DFT results

With PBE, we obtain for MnFe2Pt9 (space group P4/mmm) a magnetic moment of 12.95 μB per formula unit.

With PBEsol, we obtain for NiO (space group Fm-3m) (remark: not the ground state) a magnetic moment of 1.14 μB per formula unit.

With r2SCAN, we obtain for LaMn2AcO6 (space group R32) a magnetic moment of 8.0 μB per formula unit.

Calculations on K2Pd2Sn (space group P-3m1) with r2SCAN+rVV10 yield a magnetic moment of 0.00 μB per formula unit.

With r2SCAN+rVV10, we obtain for K2Cr3S4 (space group Fmmm) (remark: the magnetic order is undecided) a magnetic moment of 0.00 μB per formula unit.

Calculations on gamma-Bi2MoO6 with r2SCAN+U yield a magnetic moment of 0.00 μB per formula unit.

With WC, we obtain for MnRu2Li (space group Fm-3m) (remark: not the ground state) a magnetic moment of 0.54 μB per formula unit.

With r2SCAN, we obtain for Y2SiI (space group P-3m1) a magnetic moment of 0.00 μB per formula unit.